With HSE06 with spin–orbit coupling, we obtain for electrons in the conduction band of orthorhombic palladium diselenide (#61) a S at carrier concentration 1e+18 cm⁻³ and T = 600 K of -494 μV/K, a S at carrier concentration 1e+19 cm⁻³ and T = 600 K of -381 μV/K, a S at carrier concentration 1e+20 cm⁻³ and T = 600 K of -195 μV/K and a S at carrier concentration 1e+21 cm⁻³ and T = 600 K of -68 μV/K.

With HSE06 with spin–orbit coupling, we obtain for electrons in the conduction band of Zn4SeS3 (#215) a S at carrier concentration 1e+18 cm⁻³ and T = 600 K of -373 μV/K, a S at carrier concentration 1e+19 cm⁻³ and T = 600 K of -186 μV/K and a S at carrier concentration 1e+20 cm⁻³ and T = 600 K of -59 μV/K.